Computed values

At the r2SCAN level, C11b MoGe<sub>2</sub> (under +4.5% shear between [001] and [100]) shows an avg. NN distance r<sub>NN</sub> of 2.654 Å, a distance from germanium to the closest atom in its first coordination shell of 2.650 Å and a longest Ge bond length in the first coordination shell of 2.800 Å.

According to r2SCAN, SrPd<sub>12</sub>Si<sub>6</sub> (R-3m) has a ρλ product along the least favorable axis of 21.4 ×10⁻¹⁶ Ω m².

At the r2SCAN level, BaSrRhH<sub>5</sub> (Imm2) (uniaxial strain ε = -1.2% along [100]) shows an energy difference ΔE with respect to the unstrained lattice of 0.439 meV per atom and a stress along the uniaxial loading direction (positive for tension) of -0.641 GPa.

According to r2SCAN+rVV10, InGaTe<sub>2</sub> (C2/c) has a ρ<sub>calc</sub> of 5.52 g cm⁻³, a formation energy ΔE<sub>cp</sub> relative to the most competing phases of 18 meV per atom and a cohesive energy of 3.08 eV per atom.

At the r2SCAN+U shifted to the HSE06 gap level, V<sub>9</sub>Sb<sub>7</sub>O<sub>32</sub> (P-1) shows a refractive index at 589 nm at 36° to the c axis of 1.09, a real part of the refractive index at 589 nm with the electric field 37° off the a axis of 2.04 and a refractive index at 589 nm nearly normal to the ac plane of 2.49.

At the r2SCAN level, the (110) face of Nb<sub>3</sub>Si (I-4) (Nb-terminated, with Nb and Nb beneath) shows a workfunction of 3.71 eV.

At the r2SCAN level, LuSF (R-3m) shows a low-frequency dielectric constant of 13.6.

According to a dielectric-dependent hybrid + spin-orbit coupling, the PbTiO<sub>3</sub>–CaSnO<sub>3</sub> heterointerface, strained to NaNbO<sub>3</sub> (001) (remark: this method failed a lab check: barrier for electrons) has a conduction band lineup (CaSnO<sub>3</sub> measured from PbTiO<sub>3</sub>) of 0.946 eV.

At the r2SCAN level, a neutral oxygen vacancy in CsMnO<sub>4</sub> (Pnma) (lattice site 8d, (x, y, z) = (0.08, 0.02, 0.82), μ_O at the O-rich limit) shows a change in total magnetic moment of 0.0 μB.

According to r2SCAN+rVV10, Hg2CdSeS2 (Cmc21) (remark: without LO-TO splitting) has a highest phonon wavenumber at q = 0 (without LO–TO splitting) of 285 cm-1.

At the r2SCAN+rVV10 level, CuGa<sub>2</sub>(SeO<sub>3</sub>)<sub>4</sub> (P2<sub>1</sub>/c) shows an exfoliation energy of 20.1 meV/Å², an energy cost per atom of exfoliating a layer of 36 meV per atom, an ionization potential of the 2D sheet of 6.29 eV and an E<sub>vac</sub> − E<sub>CBM</sub> (monolayer) of 4.38 eV.

According to HSE06, La4GeAsTe2 (P2/m) (remark: doubtful: it includes the strain energy of another functional's geometry) has a ΔH<sub>f</sub> of -1.71 eV per atom.

According to MACE-MPA-0 (machine-learned potential), Sc4PdAg (Cmmm) has a ΔH<sub>f</sub> of -0.34 eV per atom.

According to r2SCAN, ZrPdIn (P-62m) has a number of electrons in occupied 5p states per In atom of 2.4 and a DOS-weighted average of E − E<sub>F</sub> over occupied In 5p states of -2.85 eV.

According to r2SCAN+rVV10, LuVO<sub>4</sub>(100) with an AlB2-type YSi<sub>2</sub>(11-20) overlayer has a shortest interatomic distance across the interface of 1.75 Å and an interfacial dipole of -0.87 eV.

According to r2SCAN, LiIn5 (P4/mmm) (remark: without LO-TO splitting) has a highest phonon wavenumber at q = 0 (without LO–TO splitting) of 264 cm-1.

At the r2SCAN+U level, Ba<sub>2</sub>CrO<sub>4</sub> (P2<sub>1</sub>/c) (temp. 300 K) shows a frequency at which the normalised accumulated lattice thermal conductivity reaches 50% of 43 cm-1 and a frequency at which the normalised accumulated lattice thermal conductivity reaches 90% of 335 cm-1.

According to HSE06, Hf<sub>2</sub>Ni<sub>2</sub>AlSb (I-42d) has a ΔH<sub>f</sub> of -0.74 eV per atom.

According to PBEsol, Li<sub>4</sub>NCl (R-3m) (-1.5% equibiaxial strain in (10-10)) has an average volume per atom of 12.0 Å³/atom.

At the PBE0 level, a gallium vacancy neighboring an interstitial hydrogen atom in InGaZnO<sub>4</sub> (P2/m) (alloy in an ordered configuration) shows a metastable trap level E<sub>t</sub> − E<sub>v</sub> (1-/2-) of 1.63 eV.

At the r2SCAN+rVV10 level, BaSrS2 (R-3m) shows an upper limit of the phonon spectrum of 276 cm-1, a zone-center wavenumber ν<sub>LO</sub> of the highest longitudinal mode of 276 cm-1, an average phonon frequency ⟨ω⟩ of 147 cm-1, an equivalent Debye temperature for the first phonon frequency moment of 283 K, a largest gap in the vibrational density of states (VDOS) of 13 cm-1 and a vibrational zero-point energy of 27.4 meV per atom.

At the r2SCAN+rVV10 level, Y5AlTe4 (I4/m) shows a stiffness matrix element C<sub>16</sub> of 18.9 GPa.

At the r2SCAN level, Zr<sub>36</sub>WAl<sub>17</sub>C<sub>18</sub> (P-6m2) shows a ρ<sub>calc</sub> of 5.52 g cm⁻³, a formation energy ΔE<sub>cp</sub> relative to the most competing phases of 78 meV per atom, a cohesive energy of 6.41 eV per atom and a density of states at the Fermi energy of 0.37 per eV per atom.

At the SOGGA level, C20H16Br4FeS8Se8 (P-1) (+1% uniaxial strain along [010], other dimensions held) shows a net magnetization of 0.08 μB per atom.